Calculated properties

Within DFT-PBEsol, Cs2NiCl5 (space group #107) is found to have a cell volume V (Z = 2) of 505.7 Å³.
Within DFT-PBEsol, SrNiSnSi (space group #6) is found to have a cell volume V (Z = 2) of 166.2 Å³.
Within DFT-PBEsol, VTaCoSi2 (space group #119) is found to have a volume of the unit cell of 144.8 Å³, a number of formula units Z of 2 and a volume per atom of 14.48 Å³.
Within DFT (r2SCAN), ZrTa3N6 (space group #11) is found to have a cell volume V (20 atoms) of 219.2 Å³ and a volume per atom of 10.96 Å³.
Within MACE-MPA-0 (machine-learned potential), NiLi8 (space group #139) is found to have a volume of the conventional unit cell (Z = 2) of 305.5 Å³ and a volume per atom of 16.97 Å³.
Within DFT (r2SCAN), AgCu (space group #123) is found to have a cell volume of 28.89 Å³ and a number of formula units Z of 1.
Within DFT-PBE, WC2 (space group #181) is found to have a volume of the unit cell (Z = 3) of 80.38 Å³.
ZnIn2 (space group #225) was studied in OFR2, where its unit-cell volume (12 atoms) equals 272.9 Å³ and its volume per atom equals 22.74 Å³.
WReS4 (space group #187) was studied in PBE+D3(BJ), where its cell volume V (Z = 1) equals 102.9 Å³.
HoPdAl (space group P-62m) was studied in DFT (r2SCAN), where its cell volume equals 175.2 Å³ and its number of formula units Z equals 3.
Within PET-MAD-S 1.6 (machine-learned potential), Zr2ZnAl3 (space group R-3m) is found to have a cell volume V (hexagonal axes, Z = 3) of 308.2 Å³.
Within hybrid DFT (HSE06), Na4Pt2S2TeSe (space group #8) is found to have a unit cell volume (20 atoms) of 472.6 Å³.
Within PET-OMAD-S (machine-learned potential), Li2Zn (space group #139) is found to have a cell volume of 94.97 Å³, a number of formula units Z of 2 and a volume per atom of 15.83 Å³.
Within DFT (LDA), WCu (space group Cmme) is found to have a unit cell volume (8 atoms) of 106.9 Å³.
Within r2SCAN+U, Sr2YCu2CrO8 (space group #123) is found to have a conventional cell volume of 162.7 Å³ and a number of atoms in the cell of 14.
Within rVV10, Ge2LaNbO6 (space group R3) is found to have a cell volume V (hexagonal axes) of 439.7 Å³ and a number of formula units Z of 3.